At the r2SCAN+U level, SnCu3Cs2F12 in #166 shows a hull distance of 0.0 meV/atom, a calculated density of 4.48 g cm⁻³ and a DFT+SOC formation energy of -2.453 eV per atom.
At the r2SCAN level, CuZnS2O8 in #14 shows a hull distance of 0.0 meV/atom, a crystal binding energy relative to isolated atoms of 4.24 eV per atom and a calculated density of 3.87 g cm⁻³.
According to r2SCAN+rVV10, Sc3CeNa3Se8 in #166 has a hull distance of 46 meV/atom, a crystal binding energy relative to isolated atoms of 4.61 eV per atom and a calculated density of 4.39 g cm⁻³.
At the r2SCAN+U level, BaSr2Y2Cu2PtO10 in Cm shows a hull distance of 14 meV/atom, a calculated density of 6.51 g cm⁻³ and a DFT+SOC formation energy of -2.504 eV per atom.
According to r2SCAN+U+rVV10, CsNaMoBr6 in P312 has a hull distance of 108 meV/atom and a calculated density of 3.51 g cm⁻³.
At the r2SCAN level, ZnSr2F6 in #64 shows a hull distance of 31 meV/atom, a crystal binding energy relative to isolated atoms of 4.81 eV per atom and a calculated density of 4.68 g cm⁻³.
In experiments on SiO2 (amorphous, fused quartz fiber), the density is 2.2 g/cm³. In experiments on SiO2 (quartz, P3121), the cohesive energy is 434 kcal/mol, or 6.27 eV per atom. According to r2SCAN, SiO2 in #40 has a hull distance of 7 meV/atom, a crystal binding energy relative to isolated atoms of 6.46 eV per atom and a calculated density of 2.20 g cm⁻³.
According to r2SCAN+rVV10, Ga2BaTe4 in #125 has a hull distance of 0.0 meV/atom, a crystal binding energy relative to isolated atoms of 3.55 eV per atom, a calculated density of 5.38 g cm⁻³ and a DFT+SOC formation energy of -0.925 eV per atom.
According to r2SCAN, K2CmF6 in #71 has a hull distance of 0.0 meV/atom, a crystal binding energy relative to isolated atoms of 4.57 eV per atom, a calculated density of 4.85 g cm⁻³, a M_tot of 6 μB per formula unit and a DFT+SOC formation energy of -3.396 eV per atom.
According to r2SCAN, WBaN3 in #1 has a hull distance of 79 meV/atom, a crystal binding energy relative to isolated atoms of 5.63 eV per atom, a calculated density of 7.12 g cm⁻³ and a DFT+SOC formation energy of -0.740 eV per atom.
According to r2SCAN+rVV10, TeS2 in #166 has a hull distance of 89 meV/atom, a crystal binding energy relative to isolated atoms of 2.80 eV per atom, a calculated density of 4.25 g cm⁻³ and a DFT+SOC formation energy of 0.104 eV per atom.
According to r2SCAN, CsCd(NO2)3 in R3 has a hull distance of 101 meV/atom, a crystal binding energy relative to isolated atoms of 3.73 eV per atom and a calculated density of 3.93 g cm⁻³.
According to r2SCAN, CrZnO4 in #63 has a hull distance of 0.0 meV/atom, a crystal binding energy relative to isolated atoms of 4.49 eV per atom and a calculated density of 4.21 g cm⁻³.
At the r2SCAN+U level, CoMn(PO4)2 in P1 shows a hull distance of 34 meV/atom and a calculated density of 3.60 g cm⁻³.
At the r2SCAN+U level, Co3Cu2O8 in #2 (remark: One compound that might be among its lowest competing phases, Cu5Co19O32 (structure by analogy, space group R3m, with 56 atoms in its primitive cell), went uncalculated, so the energy above the hull may be too low) shows a hull distance of 79 meV/atom.
According to r2SCAN+rVV10, C10H6N6O3 in #2 has a hull distance of 475 meV/atom, a crystal binding energy relative to isolated atoms of 5.08 eV per atom and a calculated density of 1.65 g cm⁻³.
At the r2SCAN level, Bi3O4Br in #52 shows a hull distance of 4 meV/atom, a crystal binding energy relative to isolated atoms of 3.74 eV per atom, a calculated density of 8.06 g cm⁻³ and a DFT+SOC formation energy of -1.133 eV per atom.
At the r2SCAN+rVV10 level, MgMnGa4Se8 in P-4 shows a hull distance of 0.0 meV/atom, a crystal binding energy relative to isolated atoms of 3.63 eV per atom and a calculated density of 4.72 g cm⁻³.
At the r2SCAN+U level, FeLa4O8 in #65 shows a hull distance of 82 meV/atom and a calculated density of 6.73 g cm⁻³.
According to r2SCAN+rVV10, BeRb2Cs2As2 in #166 has a hull distance of 2 meV/atom, a crystal binding energy relative to isolated atoms of 2.44 eV per atom and a calculated density of 3.53 g cm⁻³.
At the r2SCAN level, BaZnCm2S5 in #140 shows a hull distance of 34 meV/atom, a crystal binding energy relative to isolated atoms of 4.89 eV per atom, a calculated density of 6.87 g cm⁻³, a M_tot of 0.00 μB per formula unit and a DFT+SOC formation energy of -2.007 eV per atom.
According to r2SCAN+rVV10, Ta2Rb3BS11 in #9 has a hull distance of 1 meV/atom, a crystal binding energy relative to isolated atoms of 4.53 eV per atom, a calculated density of 3.75 g cm⁻³ and a DFT+SOC formation energy of -1.039 eV per atom.
At the r2SCAN+rVV10 level, Rb2TeI2Br4 in #87 shows a hull distance of 4 meV/atom, a crystal binding energy relative to isolated atoms of 2.53 eV per atom, a calculated density of 4.35 g cm⁻³ and a DFT+SOC formation energy of -1.073 eV per atom.
At the r2SCAN+rVV10 level, C8H8AgF3N4O3S in #2 shows a hull distance of 277 meV/atom, a crystal binding energy relative to isolated atoms of 4.66 eV per atom and a calculated density of 2.36 g cm⁻³.